Computed values

1. RbTlHgBr4 (P21/m): r²SCAN + SOC r2SCAN+SOC band gap 2.81 eV
2. monoclinic LiCaAcSe3 (No. 11): r²SCAN + SOC r2SCAN+SOC band gap 1.87 eV
3. Tl3SBr (C2/m): r²SCAN + SOC r2SCAN+SOC band gap 0.67 eV
4. orthorhombic LaScS3 (No. 62): r²SCAN + SOC r2SCAN+SOC band gap 2.05 eV
5. monoclinic lead selenide (PbSe) (No. 8): r²SCAN + SOC r2SCAN+SOC band gap 0.78 eV [experiment: PbSe (phase not stated): band gap 0.26 eV (direct, at L point)]
6. BSe (R-3m): r²SCAN + SOC r2SCAN+SOC band gap 2.06 eV
7. KMgBr2Cl (P21/m): r²SCAN + SOC r2SCAN+SOC band gap 5.01 eV
8. monoclinic CsH2Br3 (No. 15): r²SCAN + SOC r2SCAN+SOC band gap 5.11 eV
9. monoclinic C11H10O2 (No. 4): r²SCAN + SOC r2SCAN+SOC band gap 2.65 eV
10. orthorhombic C9H6O (No. 19): r²SCAN + SOC r2SCAN+SOC band gap 2.55 eV
11. orthorhombic lithium trisilicate (Li2Si3O7) (No. 57): r²SCAN + SOC r2SCAN+SOC band gap 6.01 eV
12. orthorhombic Cs2Pd3S4 (No. 69): r²SCAN + SOC r2SCAN+SOC band gap 1.50 eV
13. BaP2S6 (C2/c): r²SCAN + SOC r2SCAN+SOC band gap 2.40 eV
14. monoclinic CsRbAg2HfSe4 (No. 3): r²SCAN + SOC r2SCAN+SOC band gap 2.23 eV
15. triclinic C7H13Cl2N3OPt (No. 2): r²SCAN + SOC r2SCAN+SOC band gap 2.94 eV
16. C20H22O4 (C2): r²SCAN + SOC r2SCAN+SOC band gap 1.63 eV
17. triclinic C12H18O2S (No. 2): r²SCAN + SOC r2SCAN+SOC band gap 4.21 eV